| formula | symmetry | theory | remark | result |
|---|---|---|---|---|
| In3CuO | P4/mbm | MACE-MPA-0 (machine-learned potential) | doubtful: it relaxed to a cell whose proportions differ from the given one's by over 8% | unit-cell volume 158.5 Å³; number of atoms in the cell 10 |
| Li2CuF4 | #14 | DFT (r2SCAN) | - | unit-cell volume 134.3 Å³; number of formula units Z 2 |
| YAlN2 | #166 | PET-MAD-S 1.6+D3(BJ) (machine-learned potential) | - | unit-cell volume (hexagonal axes) 135.0 Å³; number of atoms in the cell 12; volume per atom 11.25 Å³ |
| Pt3Ir2Co5 | #156 | DFT-PBEsol | - | unit-cell volume 128.6 Å³; number of formula units Z 1; volume per atom 12.86 Å³ |